First-principles data

| Crystal | Space group | Theory | Remark | Result |
|---|---|---|---|---|
| Lu2PtGe6 | C2/m | r2SCAN | - | total spin moment 0.00 μB per formula unit |
| monoclinic Cu$_2$Br$_3$Cl | No. 12 | r2SCAN+rVV10 | - | magnetic moment 0.00 μB/formula unit |
| orthorhombic KRbNiO$_2$ | No. 63 | PBE+U | another spin order may be lower | total magnetic moment per formula unit 2.0 μ_B |
| trigonal Na$_2$LiTiCl$_6$ | No. 164 | r2SCAN | another spin order may be lower | net magnetic moment 1.0 μB per formula unit |